DFT results

DFT (r2SCAN) gives WSi2P4 (R3m, No. 160) a cell volume V (hexagonal axes, Z = 3) of 401.1 Å³.